Calculated properties

Within r²SCAN, monoclinic Nb2InScO8 (space group P2) is found to have a mean electron mass of 1.94 m_e. Within N12, tetragonal ordered Cd0.25Hg0.75Te (space group P-4m2) (remark: without LO-TO splitting) is found to have a top optical phonon of 142 cm-1. Within r²SCAN, SrPtSn2 (space group Immm) is found to have a volume of 25 Å³/atom. Within PET-MAD-S 1.6 (machine-learned potential), tetragonal CuLa2Ba (space group P4mm) is found to have a volume of 34 Å³/atom. rhombohedral MnZn2CsI8 (space group R-3) was studied in r2SCAN+U+rVV10, where its mean Bader basin volume (Cs) equals 40.5 Å³, its mean Bader basin volume (Zn) equals 15.4 Å³, its mean Bader basin volume (Mn) equals 13.4 Å³ and its mean Bader basin volume (I) equals 45.2 Å³. C5H12N2O (space group C2/c) was studied in r2SCAN+rVV10, where its energy above hull equals 126 meV/atom, its cohesive energy equals 4.20 eV/atom and its density equals 1.29 g/cm³. tetragonal MoVN (space group P4/nmm) was studied in WC, where its density of states within about 0.2 eV of the Fermi level equals 0.574 states/eV per atom. perovskite TiGdO3 was studied in r2SCAN with the gap of HSE06, with independent particles, where its film's extinction coefficient k at 193 nm equals 0.28 and its film's refractive index n at 193 nm equals 2.68.